Formula & Symmetry & Case & Functional & Remark & Surface formation energy [J m-2] \\
\hline
tetragonal Cs$_2$VF$_4$(100) slab & #139 & 8.5 Å slab & PET-OMat-S (machine-learned potential) & not the ground state & 0.3 \\
trigonal K$_3$Sc$_3$Te$_2$Se$_4$(01-13) slab & #164 & - & r2SCAN+rVV10 & - & 0.5 \\
ScAuZnIn & F-43m & (110) surface, 7.0 Å film & optB88-vdW & doubtful: it includes the strain energy of another functional's geometry & 1.0 \\
titanite (CaTiSiO$_5$) & #15 & (100) surface plane & r²SCAN & - & 0.8 \\
triclinic Y$_7$GaCr$_8$Te$_8$O$_{48}$(012) slab & #2 & - & r2SCAN+U & may be polar & 1.3 \\
β′-AgZn & Pm-3m & (111) surface, ending in half a plane of Zn over Ag & r²SCAN & - & 1.2 \\
triclinic Sb$_3$AsS$_4$Br$_4$(102) slab & #1 & - & r2SCAN+rVV10 & - & 0.2 \\
AgCuHgSiS4 & I-4 & (101) surface & r2SCAN+rVV10 & - & 0.5 \\
monoclinic Hf$_5$TiC$_5$(101) slab & #12 & - & r²SCAN & - & 1.8 \\
cubic Rb$_2$Pb$_2$O$_3$(110) slab & #199 & - & r²SCAN & may be polar & 0.5 \\
rhombohedral Y$_2$In$_2$Te$_3$Se(01-18) slab & #160 & - & r²SCAN & - & 0.3 \\
ScReAl & Imma & (121) surface & r²SCAN & - & 2.0 \\